First-principles data

## fcc Sn
MACE-MPA-0 (machine-learned potential) results
cell volume V (4 atoms): 109.9 Å³